DFT results

compound  symmetry  case  method  result
OsSbSe  P21/c, #14  Sb vacancy (V_{Sb})  HSE06  ε(0/-) − E_v 0.73 eV; E_c − ε(0/-) 1.06 eV; ε(-/2-) − E_v 1.13 eV; E_c − ε(-/2-) 0.66 eV; ε(2-/3-) − E_v 1.42 eV; E_c − ε(2-/3-) 0.37 eV
DyLa2Rb3Se6  C2/m, #12  -  r²SCAN+rVV10  electron effective mass m_n* (density of states) 1.4 m_0; effective conduction band density of states (300 K) 4.2e+19 cm^-3; spacing of the two lowest CBs 0.25 eV; m_h* 1.0 m_0; hole density-of-states effective mass 1.8 m_0; effective DOS N_v (T = 300 K) 6.1e+19 cm^-3
BiBa3O6  P21/c, #14  -  r²SCAN  Bi–O nearest-neighbor distance 2.10 Å; Ba–O nearest-neighbor distance 2.57 Å
NbLi3S4  P-43m, #215  -  r²SCAN+rVV10  magnetic moment per atom 0.00 Bohr magnetons per atom
C14H16NiO2P2Se4  P-1, #2  -  r²SCAN+rVV10  occupation n_3p per P atom 1.8; centroid of the occupied P 3p PDOS (E_VBM = 0) -6.01 eV; occupation n_2p per O atom 4.3; centroid of the occupied O 2p PDOS (E_VBM = 0) -5.81 eV; occupation n_4p per Se atom 4.4; centroid of the occupied Se 4p PDOS (E_VBM = 0) -2.70 eV
ordered Ge0.5Sn0.5S0.5Se0.5  Cm, #8  -  MACE-MPA-0 (machine-learned potential)  lowest ω_opt(Γ) (< 0 if imaginary) 51.55 cm⁻¹
CuIn0.125B0.875S2  I-42d, #122  random mixed crystal  HSE06  computed band gap including spin-orbit coupling 2.76 eV
ordered Rb0.5Na0.5ZnP  P-3m1, #164  Na-on-Rb antisite (Na_{Rb}), in the growth limit that most favours this defect  r²SCAN with HSE06 band edges  E_form (E_F at midgap) 0.27 eV
ordered ScSe0.5S0.5(0001) slab  R3m, #160  outermost layer Sc, subsurface S  r²SCAN  E_vac − E_F 4.03 eV
AlCu2CoSc4  R-3m, #166  -  r²SCAN  principal EFG component V_zz at the Co site 1.79 ×10²¹ V/m²; cobalt electric field gradient (EFG) asymmetry parameter 0.00; Co quadrupolar coupling magnitude 18.2 MHz; highest NQR transition frequency for Co 3.89 MHz; principal EFG component V_zz at the Cu site -0.59 ×10²¹ V/m²; copper electric field gradient (EFG) asymmetry parameter 0.00
TiSi2/Si (001) contact, with Ga segregated at the interface  -  -  r²SCAN  interfacial energy γ 1.48 J/m2
PtMo2Hf3  P-3m1, #164  -  r²SCAN  computed bandgap energy 0.00 eV